{"formula": "AgCd2InSe4", "sg": "I-42m", "xc": "DFT-LDA", "cell volume V [Å³]": 427.2, "number of atoms in the cell": 16}
{"formula": "Ca₄Cu₄SbAs₃", "sg": "I4mm, #107", "xc": "PET-OMat-S (machine-learned potential)", "cell volume V [Å³]": 495.0, "number of formula units Z": 2}
{"formula": "Sr₂Y₄Cu₂Fe₂O₁₃", "sg": "C2/c, #15", "xc": "r²SCAN+U", "cell volume V (Z = 4) [Å³]": 1176}
{"formula": "Zr₂TaIn", "sg": "P4/mmm, #123", "xc": "DFT-LDA", "cell volume V [Å³]": 79.60, "number of formula units Z": 1}